First-principles data

- cubic double perovskite strontium aluminum tantalate: DFT-r2SCAN specific heat at 300 K 0.408 J/(g K)
- Al2SbAs [P-4m2]: r²SCAN+rVV10 specific heat at 300 K 0.358 J/(g K)
- barium yttrium zinc oxide BaY2ZnO5 [Pnma]: DFT-r2SCAN specific heat at 300 K 0.418 J/(g K)
- CdZn7Se8 [F-43m]: DFT-r2SCAN specific heat at 300 K 0.318 J/(g K)
- Ba3Y2Cu2PtO10 [C2/m]: DFT-r2SCAN specific heat at 300 K 0.353 J/(g K)
- wurtzite CdS [P63mc]: r²SCAN+rVV10 specific heat at 300 K 0.321 J/(g K)
- strontium tantalum nitride Sr2TaN3 [C2/c]: DFT-r2SCAN specific heat at 300 K 0.309 J/(g K)